Simulation summary

r2SCAN+U predicts that the bismuth magnesium nickel oxide Bi2MgNiO6 (space group P21/c) has a states at Fermi level with spin-orbit coupling of 0.08 per eV per atom.
DFT (r2SCAN) gives V4RhPt intermetallic (space group F-43m) a formation energy of -0.30 eV per atom.
DFT (r2SCAN) gives ZrVCr intermetallic (space group Imma) a shear modulus of 24.2 GPa, a Young's modulus of 67.2 GPa, a Poisson ratio of 0.39, a density of 6.52 g/cm³, a hydrostatic bulk modulus of 99.4 GPa and a universal anisotropy index of 0.68.
DFT (r2SCAN) predicts that the (210) surface of VW (space group Pm-3m) has a work function of 4.23 eV.
r2SCAN+rVV10 gives the tin arsenide SnAs (space group C2/m) a highest zone-centre vibration of the computed cell of 232.2 cm⁻¹.
DFT (r2SCAN) gives Cu8Sn intermetallic (space group I4/mmm) an absorption of a small sphere in water (400 to 700 nm) of 26 μm²/μm³ and an absorption of a small sphere in water (700 to 1350 nm) of 1.1 μm²/μm³.
DFT (r2SCAN) predicts that the strontium iridium oxide Sr11Ir4O24 (space group I41/a) (absolute temperature 300 K) has a lattice thermal conductivity within one 100 nm grain (a) of 0.94 W/(m K), a lattice thermal conductivity within one 100 nm grain (b) of 0.94 W/(m K) and a lattice thermal conductivity within one 100 nm grain (c) of 0.85 W/(m K).
r2SCAN+rVV10 gives CuPSe4 (space group C2/c) a mean Bader charge (Cu) of 0.53 e, a mean Bader charge (P) of 0.54 e and a mean Bader charge (Se) of -0.27 e.
DFT (r2SCAN) gives the yttrium aluminum germanide YAlGe (space group P-6m2) a field gradient Vzz (Ge) of -2.03 ×10²¹ V/m², a field gradient's asymmetry (Ge) of 0.00, a quadrupole coupling size (Ge) of 9.63 MHz and a highest NQR line (Ge) of 1.61 MHz.
DFT (r2SCAN) predicts that La3BiO3 (space group C2/m) has an energy above hull of 0.0 meV/atom, a cohesive energy of 6.26 eV/atom, a density of 7.09 g/cm³ and a formation energy with spin-orbit coupling of -3.023 eV/atom.
DFT (r2SCAN) gives SnHgCu2TeS3 (space group Cm) an elastic constant (C46) of -0.6 GPa.
DFT (r2SCAN) predicts that amorphous SiO2/HfO2 with an oxide layer of 75% B and 25% Sm (remark: a learned potential made the glass) has a threshold shift of -0.208 V, an added thickness of 2.36 Å and an energy per cation from its crystalline oxide of -0.002 eV.